Calculated properties

Formula; Space group; Functional; Result
Ba4Cu2Au; C2/m; r2SCAN; conventional cell volume (Z = 2) 545.7 Å³
TaNb4W5; P4/mmm; HSE06; cell volume (10 atoms) 166.6 Å³
ScNiGa3; Pm-3m; r2SCAN; "unit cell volume 88.15 Å³; number of formula units Z 1; volume per atom 17.63 Å³"
Be5MgS2Te4; P3m1; PBEsol; unit cell volume (Z = 1) 250.3 Å³
Fe2Lu12Pb3; I4/mmm; PBE; volume of the unit cell (Z = 2) 887.7 Å³
FeInRuV; F-43m; PBEsol; "cell volume V 220.1 Å³; number of formula units Z 4"
Hf2TeSe5; Pm; HSE06+D3(BJ); "cell volume V 187.1 Å³; number of formula units Z 1; volume per atom 23.38 Å³"
AlGa2N5Sc2; I-4m2; PBEsol; "cell volume 245.8 Å³; number of formula units Z 2"
gold(II) sulfate; I-4; MACE-MPA-0 (machine-learned potential); unit cell volume (Z = 2) 177.4 Å³
CoFe2Ga4Ir4Ni3Ti2; Fmm2; PET-OMat-S (machine-learned potential); "volume of the unit cell 850.5 Å³; number of formula units Z 4; volume per atom 13.29 Å³"
BiLi2O6P; R3; PBEsol; "cell volume V (hexagonal axes) 308.2 Å³; number of formula units Z 3; volume per atom 10.27 Å³"
dititanium carbide; P-3m1; r2SCAN+D3(BJ)-ATM; "volume of the conventional unit cell (3 atoms) 39.37 Å³; volume per atom 13.12 Å³"